DFT results

IrMo6Si [Pm-3] was studied in GGA-PBEsol, where its magnetization M equals 0.00 μB/atom.
Within r²SCAN, Ge7Ni17Ti6 [I4mm] is found to have a magnetization M of 0.00 μB/atom.
Hg2MgMn2Te5 [Cm] (AFM stacking of FM (010) layers) was studied in HSE, where its magnetization M equals 0.00 μB/atom.
Within r²SCAN+rVV10, CuNi2Ta [I-4m2] (at the lattice parameters of ZrNi2Cu) is found to have a magnetization M of 0.11 μB/atom.
Within r²SCAN+rVV10, Tl2NpGeSe4 [P2/m] is found to have a magnetization M of 0.00 μB/atom.
Within r²SCAN+rVV10, BeCdN4Si2 [Pmn21] is found to have a magnetization M of 0.00 μB/atom.
Co2CuNi [P21/m] (under uniaxial strain of +1.5% in the [100] direction) was studied in HSE (remark: doubtful: the run may have ended in a false, metastable or unconverged electronic or spin state), where its magnetization M equals 1.18 μB/atom.
Within r²SCAN, Al3Ti12Zn [P4/mmm] is found to have a magnetization M of 0.00 μB/atom.